Calculated properties

Calculations on Ir3 Pd2 in I4/mmm with r²SCAN yield a volume of the conventional unit cell (Z = 2) of 145.3 Å³ and a volume per atom of 14.53 Å³.

Calculations on Ba2 C1 Cl2 N2 in C2/m with MACE-MPA-0 (machine-learned potential) yield a volume of the conventional unit cell (Z = 2) of 355.9 Å³ and a volume per atom of 25.42 Å³.

With r²SCAN+rVV10, we obtain for Br1 Cu2 F1 Ga2 La4 Si2 in R3m a volume of the conventional unit cell (hexagonal axes, Z = 3) of 822.6 Å³ and a volume per atom of 22.85 Å³.

Calculations on Cd1 S2 Se1 Zn2 in P3m1 with r²SCAN+SOC yield a volume of the conventional unit cell (6 atoms) of 110.3 Å³.

With PBEsol, we obtain for normal spinel Mg2SnO4 a volume of the conventional unit cell (56 atoms) of 631.7 Å³.

With r²SCAN, we obtain for Cu7 Mg1 O20 Y8 in P1 a volume of the conventional unit cell of 471.6 Å³ and a number of atoms in the cell of 36.

Calculations on LuAuO2 in R-3m with r²SCAN yield a volume of the conventional unit cell (hexagonal axes, Z = 3) of 189.1 Å³ and a volume per atom of 15.76 Å³.

Calculations on zinc blende AlP with PBE yield a volume of the conventional unit cell (Z = 4) of 167.1 Å³.

With PBE, we obtain for CuScTe2 in P63mc a volume of the conventional unit cell (Z = 2) of 210.9 Å³ and a volume per atom of 26.36 Å³.

Calculations on Au1 Si1 Sr1 in P63/mmc with HSE06 yield a volume of the conventional unit cell of 148.3 Å³ and a number of atoms in the cell of 6.

With LDA, we obtain for Cl6 Cs2 Pd1 in Fm-3m a volume of the conventional unit cell (36 atoms) of 947.8 Å³.

Calculations on Mg1 Pd1 in R-3m with r²SCAN yield a volume of the conventional unit cell (hexagonal axes) of 93.95 Å³ and a number of atoms in the cell of 6.

Calculations on In1 Mn1 Pt6 in P4/mmm with PBEsol yield a volume of the conventional unit cell (Z = 1) of 121.6 Å³.

Calculations on IrNi3 in R-3m with SevenNet-0 (machine-learned potential) yield a volume of the conventional unit cell (hexagonal axes) of 145.4 Å³ and a number of formula units Z of 3.

Calculations on Lu2Ta3N4 in P63/mmc with r²SCAN yield a volume of the conventional unit cell (18 atoms) of 226.4 Å³ and a volume per atom of 12.58 Å³.

Calculations on cubic perovskite SnTiO3 with r²SCAN+rVV10 yield a volume of the conventional unit cell of 59.61 Å³, a number of atoms in the cell of 5 and a volume per atom of 11.92 Å³.

Calculations on Cd3ZnSTe3 in Amm2 with Stillinger-Weber (force field) yield a volume of the conventional unit cell of 478.5 Å³ and a number of formula units Z of 2.

Calculations on MgTe in F-43m with PET-OMat-S (machine-learned potential) yield a volume of the conventional unit cell of 276.3 Å³ and a number of atoms in the cell of 8.

With PET-OMat-S (machine-learned potential), we obtain for Cr3Si-type Nb3Rh a volume of the conventional unit cell of 138.5 Å³ and a number of atoms in the cell of 8.

With r²SCAN, we obtain for Ta3W5 in Im-3m a volume of the conventional unit cell of 265.3 Å³ and a number of atoms in the cell of 16.

Calculations on LaAl3 in Pm-3m with r²SCAN yield a volume of the conventional unit cell of 87.52 Å³ and a number of formula units Z of 1.

Calculations on Ac1 Rb1 S4 V1 in P21/m with r²SCAN+rVV10 yield a volume of the conventional unit cell (14 atoms) of 394.4 Å³ and a volume per atom of 28.17 Å³.

Calculations on C4 Nb1 Ta2 W1 in R3m with PET-MAD-S 1.6 (machine-learned potential) yield a volume of the conventional unit cell (hexagonal axes, 24 atoms) of 263.0 Å³ and a volume per atom of 10.96 Å³.

With r²SCAN+rVV10, we obtain for Ba1 Ge1 Mg1 in P4/nmm a volume of the conventional unit cell of 169.7 Å³ and a number of atoms in the cell of 6.

Calculations on Fe4 Hf3 Ni2 Ti3 in I4/mmm with r²SCAN yield a volume of the conventional unit cell of 340.7 Å³, a number of atoms in the cell of 24 and a volume per atom of 14.20 Å³.

With WC, we obtain for Al3 Cu1 Ir1 Ni1 Zr3 in P-6 a volume of the conventional unit cell (Z = 1) of 147.0 Å³.

With r²SCAN, we obtain for In2Al3GaP4As2 in C2 a volume of the conventional unit cell (24 atoms) of 549.5 Å³ and a volume per atom of 22.89 Å³.

With SOGGA11, we obtain for As1 Sb1 Sc2 in C2/m a volume of the conventional unit cell of 188.6 Å³ and a number of formula units Z of 2.

With PET-OMat-S (machine-learned potential), we obtain for BaRh2Zn in R-3m a volume of the conventional unit cell (hexagonal axes) of 293.1 Å³, a number of atoms in the cell of 12 and a volume per atom of 24.43 Å³.

With PET-MAD-S 1.6 (machine-learned potential), we obtain for Mg1 S1 Se1 Sn1 in R3m a volume of the conventional unit cell (hexagonal axes, 12 atoms) of 271.8 Å³ and a volume per atom of 22.65 Å³.

With PET-OMat-S (machine-learned potential), we obtain for Ag4 In1 in R-3m a volume of the conventional unit cell (hexagonal axes, 15 atoms) of 287.4 Å³.

Calculations on β-tin Si with PBEsol yield a volume of the conventional unit cell (4 atoms) of 60.11 Å³.